Computed values

With DFT (r2SCAN), we obtain for cubic RhPSe (No. 198) a mass-specific isochoric heat capacity at 298 K of 0.307 kJ/(kg K).
With DFT (r2SCAN), we obtain for half-Heusler GaPtTa a mass-specific isochoric heat capacity at 298 K of 0.159 kJ/(kg K).
With DFT (r2SCAN), we obtain for triclinic Zr3Gd4O12 (No. 2) a mass-specific isochoric heat capacity at 298 K of 0.345 kJ/(kg K).
With DFT (r2SCAN), we obtain for layered lithium trititanate a mass-specific isochoric heat capacity at 298 K of 0.812 kJ/(kg K).
With DFT (r2SCAN), we obtain for orthorhombic Sc2SrS4 (No. 62) a mass-specific isochoric heat capacity at 298 K of 0.520 kJ/(kg K).
With DFT (r2SCAN), we obtain for Gd(SO4)F (Pnma) a mass-specific isochoric heat capacity at 298 K of 0.443 kJ/(kg K).
With DFT (r2SCAN), we obtain for BaSr2Y6O12 (P-6) a mass-specific isochoric heat capacity at 298 K of 0.423 kJ/(kg K).
Calculations on tetragonal InCd2AgS4 (No. 121) with r2SCAN+rVV10 yield a mass-specific isochoric heat capacity at 298 K of 0.320 kJ/(kg K).